NaSmCl4 (space group No. 2) | r²SCAN+rVV10 | electron mass (at 19° from a): 1.1 m_e | electron mass (at 18° from the normal to the ac plane): 1.5 m_e | electron mass (at 6° from c): 12 m_e
Sc4C2O (space group No. 166) | DFT-r2SCAN | interband ε2 (3 eV): 8.0 | interband ε2 (5 eV): 6.7
Im-3m Nb(110) on C2/m Ga2O3(100) | r²SCAN+rVV10 (remark: this method failed a lab check: work of separation) | work of separation: 2.05 J/m²
Ba2Zn4In3Ga (space group No. 115) | DFT-r2SCAN | volume: 24.7 Å³ per atom
ethanol (C2H6O) (space group No. 7) | r²SCAN+rVV10 | electron effective mass: 2.70 electron masses
CaAg9Sn2 (space group No. 166), 119Sn nuclear gamma resonance (NGR) spectrum | DFT-r2SCAN | isomer shift against CaSnO3 or SnO2 (Sn): 2.65 mm/s | quadrupole splitting (Sn): 0.32 mm/s | field gradient Vzz (Sn): -3.86 ×10²¹ V/m² | field gradient's asymmetry (Sn): 0.00
Y2MgGeO6 (space group No. 148) | DFT-r2SCAN | electron mass (in the ab plane): 3.1 m_e | electron mass (along c): 0.96 m_e
PtAuBi6 (space group R-3) | r²SCAN+rVV10 | unscreened plasma energy of free electrons: 4.98 eV | least unscreened plasma energy over polarisations: 4.93 eV | lowest plasmon: 14.93 eV | plasmonic quality −ε1/ε2 at 633 nm: 0.83 | sunlight absorbed by an opaque piece: 25 % | daylight through a 10 nm film: 18 %
BaSr2V2O8 (space group No. 166) | DFT-HSE06 | formation energy: -2.96 eV per atom
Pt35GeS36 (space group No. 25) | r²SCANh | volume: 18.6 Å³ per atom
Fe2PdAs2 (space group No. 139) | DFT-r2SCAN | volume: 15.1 Å³ per atom
BaPdO3 (space group No. 185) | DFT-r2SCAN | bulk over shear modulus: 2.01 | longitudinal sound speed: 4.45 km/s | transverse sound speed: 2.43 km/s | mean sound speed: 2.72 km/s | Debye temperature: 327 K | minimum lattice thermal conductivity: 0.85 W/(m K)
SrCuSn2 (space group No. 63) | DFT-r2SCAN | electron phonon coupling lambda: 0.46 | three lowest branches share of lambda: 39 % | superconducting temperature: 0.40 K | superconducting temperature anisotropic: 0.55 K | superconducting temperature by McMillan's formula: 0.47 K | superconducting temperature by Allen and Dynes formula: 0.48 K
Fe4CoPd15 (space group P4/mmm) | DFT-r2SCAN | states at the Fermi level per eV per atom of its element (Fe 3d): 0.34 | states at the Fermi level per eV per atom of its element (Co 3d): 0.81 | states at the Fermi level per eV per atom of its element (Pd 4d): 0.49
Sr3LaMn4O12 (space group No. 229) | r²SCAN+U | volume: 11.3 Å³ per atom
CaLaIn6 (space group No. 123) | DFT-r2SCAN | states at the Fermi level: 0.54 per eV per atom
La3SiN (space group Pnma) | r²SCAN+rVV10 | mean Bader charge (La): 1.28 e | mean Bader charge (Si): -2.01 e | mean Bader charge (N): -1.83 e
HfNCl on PtTe2 | r²SCAN+rVV10 | binding energy: 12.6 meV/Å² | spacing: 3.61 Å | interface dipole: -0.151 eV
GaAlTe3 (space group No. 9), free holes | r²SCAN+SOC (remark: The undoped crystal's own electrons and holes change the coefficient by 10 μV/K or more up to 10¹⁸ per cm³ at 900 K, and the second set's often at heavier doping and lower temperature too. Those values hang on the gap, and on giving electrons and holes the same relaxation time. r2SCAN usually makes a gap too narrow. HSE06 gives these bands a gap of 1.23 eV) | Seebeck coefficient at 600 K (doping 1e+18 per cm³): 554 μV/K | Seebeck coefficient at 600 K (doping 1e+19 per cm³): 359 μV/K | Seebeck coefficient at 600 K (doping 1e+20 per cm³): 187 μV/K | Seebeck coefficient at 600 K (doping 1e+21 per cm³): 74 μV/K
MnFe2Ge3 (space group Cmmm) | DFT-r2SCAN | plasma frequency: 2.97 eV | rms Fermi velocity: 3.44 ×10⁵ m/s | resistivity times mean free path: 20.6 ×10⁻¹⁶ Ω m² | lowest plasma frequency: 2.65 eV | highest plasma frequency: 3.38 eV | resistivity times mean free path along best axis: 18.7 ×10⁻¹⁶ Ω m²
Hf4NiSn (space group No. 124), Ge incorporated on the Sn sublattice (Ge_Sn), 1 in 4 | r²SCAN+SOC (remark: doubtful: it includes the strain energy of another functional's geometry) | substitution energy: -1.03 eV
Ba2MgMoO6 (space group No. 225), at 600 K | DFT-r2SCAN | cubic forces at classical thermal displacements percent of harmonic: 21 | four phonon percent of heat carrying phonons scattering: 11 | tunnelling percent of conductivity: 13
MgNi6Zn6 (space group Immm) | DFT-r2SCAN | width of hyperbolic range: 0.00 eV | mean interband ε2 from 800 to 2500 nm: 41
La2Ni2Pd5In (space group No. 127) | DFT-r2SCAN | electrons per atom (filled shells, Pd 4d): 9.3 | band centre from the Fermi level (filled shells, Pd 4d): -3.06 eV | electrons per atom (filled shells, In 5s): 1.2 | band centre from the Fermi level (filled shells, In 5s): -5.77 eV | electrons per atom (filled shells, In 5p): 2.1 | band centre from the Fermi level (filled shells, In 5p): -2.79 eV
SrPb2USe6 (space group R3) | r²SCAN+rVV10 | theoretical band gap: 0.78 eV
BiMoO4 (space group Cmcm), (100) surface, ending in BiMoO4 over BiMoO4 | DFT-r2SCAN | work function: 3.91 eV
GaPO3S (space group No. 1) | DFT-r2SCAN | mean phonon frequency (Ga): 228 cm-1 | mean phonon frequency (P): 594 cm-1 | mean phonon frequency (O): 518 cm-1 | mean phonon frequency (S): 273 cm-1
V5O9 (space group No. 1) | r²SCAN+U | electron effective mass: 5.80 electron masses
ScIn2Ga (space group No. 123) | DFT-r2SCAN | quadrupole coupling size (In): 187 MHz | highest NQR line (In): 31.0 MHz | field gradient Vzz (Ga): 6.97 ×10²¹ V/m² | field gradient's asymmetry (Ga): 0.00 | quadrupole coupling size (Ga): 28.8 MHz | highest NQR line (Ga): 14.4 MHz
an amorphous solid of 58.1% CaO, 27.1% Al2O3, 7.9% SiO2, 6.9% MgO by moles | r²SCAN+rVV10 (remark: a learned potential made the glass) | harmonic heat capacity (100 K): 0.289 J/(g K) | harmonic heat capacity (150 K): 0.454 J/(g K) | harmonic heat capacity (200 K): 0.583 J/(g K) | harmonic heat capacity (250 K): 0.683 J/(g K) | harmonic heat capacity (300 K): 0.759 J/(g K) | harmonic heat capacity (400 K): 0.861 J/(g K)
Na3MoO4Cl (space group No. 129), at 300 K | DFT-r2SCAN | frequency below which heat is carried (50%): 62 cm-1
Eu2NiMnO6 (space group P21/c) | r²SCAN+U | field gradient Vzz (Ni): -0.96 ×10²¹ V/m² | field gradient's asymmetry (Ni): 0.76 | quadrupole coupling size (Ni): 3.78 MHz | highest NQR line (Ni): 2.06 MHz | field gradient Vzz (Mn): -0.59 ×10²¹ V/m² | field gradient's asymmetry (Mn): 0.75